Sc2Te3 in R-3; SevenNet-l3i5 (machine-learned potential); volume of the conventional unit cell (hexagonal axes, 30 atoms) 916.5 Å³
NaCuZrS3 in Cmcm; DFT-r2SCAN; volume of the conventional unit cell 469.7 Å³; number of atoms in the cell 24; volume per atom 19.57 Å³
CuGaS2 in P63/mmc; MACE-MPA-0 (machine-learned potential); cell volume V 156.9 Å³; number of atoms in the cell 8
K2NiF6 in Fm-3m; DFT-HSE06; volume of the unit cell (36 atoms) 552.2 Å³; volume per atom 15.34 Å³
Fe3Pt4Cu in P4/mmm; DFT-r2SCAN; unit cell volume (8 atoms) 110.6 Å³; volume per atom 13.83 Å³
Zn2HgAsI3 in Pm; DFT-HSE06; cell volume V 249.5 Å³; number of formula units Z 1
TiMoZrC in P63mc; MACE-MPA-0 (machine-learned potential); conventional cell volume (Z = 2) 121.5 Å³; volume per atom 15.19 Å³
zinc-blende CuCl in F-43m; r2SCAN+D4; cell volume V (8 atoms) 151.7 Å³
FeSi-type CrSi; DFT (LDA); unit cell volume (Z = 4) 92.44 Å³; volume per atom 11.55 Å³
Se in P3221; rev-vdW-DF2; volume of the unit cell 247.7 Å³; number of atoms in the cell 9; volume per atom 27.52 Å³
Pb3Hg3SeTe4S in Cm; PET-OMAD-S (machine-learned potential); cell volume (Z = 2) 788.2 Å³
WV2ReS8 in Pmm2; rev-vdW-DF2; volume of the unit cell (Z = 1) 207.3 Å³; volume per atom 17.28 Å³